Task: estimate the r²SCAN result for S on O's site next to a vacancy of Ga in β-Ga2O3 (C2/m) (remark: S_O–v_Ga(+5) may not be converged; S_O–v_Ga can rearrange into a lower defect).
Answer: metastable transition level ε(+5/+4) measured from the VBM 0.77 eV

Q: What does r²SCAN+rVV10 give for melt-quenched amorphous AlSiON (20.2 at.% Al, 20.2 at.% Si, 36.9 at.% O and 22.6 at.% N) (remark: a learned potential made the glass; this method failed its lab check; its conductivities tend to be low)?
A: The diffuson thermal conductivity (Allen-Feldman) at 300 K is 1.27 W/(m K) and the thermal diffusivity a (T = 300 K) is 0.585 mm²/s.